Calculated properties

Formula & Symmetry & Functional & Magnetic moment [μB per atom] \\
\hline
Sc$_5$MoN$_6$ & C2/m & DFT (r2SCAN) & 0.00 \\